DFT results

With DFT (PBEsol), we obtain for SrGe2O5 in P-1 a conventional cell volume of 191.9 Å³ and a number of formula units Z of 2. With PET-OMat-S (machine-learned potential), we obtain for L12 AuAg3 in Pm-3m a conventional cell volume (Z = 1) of 71.26 Å³ and a volume per atom of 17.81 Å³. Calculations on Ca<sub>2</sub>SrSiCl<sub>2</sub> in #71 with r2SCAN+rVV10 yield a unit cell volume (12 atoms) of 330.4 Å³. With r2SCAN+rVV10, we obtain for Ir<sub>2</sub>Au<sub>2</sub>Te<sub>5</sub> in #12 a volume of the unit cell of 878.0 Å³ and a number of atoms in the cell of 36.